DFT results

| compound | symmetry | method | remark | total magnetic moment per formula unit [μB] |
|---|---|---|---|---|
| scacchite (MnCl2) | R-3m | optB88-vdW | in its own antiferromagnetic order | 0.00 |
| Hf2 N1 Ti1 | Immm, #71 | DFT-PBEsol | - | 0.00 |
| B1 Hg3 O7 Sb1 | Pna2$_{1}$, #33 | DFT-r2SCAN | - | 0.00 |
| CO (carbon monoxide) | P2$_{1}$3, #198 | r2SCAN+rVV10 | - | 0.00 |
| B2 Bi1 Mn1 O6 | P$\bar{1}$, #2 | r2SCAN+U | - | 0.00 |
| Ni2 Sc1 Sn2 V1 | P$\bar{4}$m2, #115 | DFT-PBE | - | 0.00 |
| Ce3 Cu1 Ge1 S7 | P6$_{3}$, #173 | DFT-r2SCAN | - | 3.0 |
| MgEu | Pm-3m | DFT-PBE | other calculations of this phase find no net moment | 7.15 |
| A-type Pr2O3 | P-3m1 | LDA (VWN) | other calculations of this phase find no net moment | 4.0 |
| O8 Ti1 Zr3 | P1, #1 | r2SCANh | - | 0.00 |
| RbKMoCl4Br2 | C2 | HISS | another spin order may be lower | 2.00 |
| Ca4 Na1 S12 Ta3 | I$\bar{4}$2d, #122 | DFT-r2SCAN | - | 0.00 |
| Ho1 Li1 O2 | P2$_{1}$/c, #14 | DFT-HSE06 | 4f moments left out | 0.00 |
| Al1 Cr1 Fe2 | P4/mmm, #123 | DFT-r2SCAN | - | 0.00 |
| K4Cu3F10 | I4/mmm | r2SCAN+U | - | 0.00 |
| TiVO3 | R3c | DFT-HSE06 | - | 0.00 |
| alpha-silver neptunyl(V) selenite | - | r2SCAN+U | - | 0.00 |
| Fe3 Li2 O8 Ru1 | Cc, #9 | DFT-HSE06 | - | 0.00 |
| L12-ordered Fe$_{3}$Pt | - | BLYP | - | 8.32 |
| Fe1 Ga2 Te4 | P$\bar{4}$2m, #111 | DFT (LDA) | - | 0.00 |
| In4 V1 | Im$\bar{3}$m, #229 | DFT-PBEsol | another spin order may be lower | 0.92 |
| Co6 Fe1 Ga5 | Cmmm, #65 | DFT-PBEsol | other calculations of this phase find no net moment | 5.68 |
| SrCd2As6O18 | R-3m | r2SCAN+rVV10 | - | 0.00 |
| Co1 La3 O1 | Pm$\bar{3}$m, #221 | DFT-r2SCAN | another spin order may be lower | 1.57 |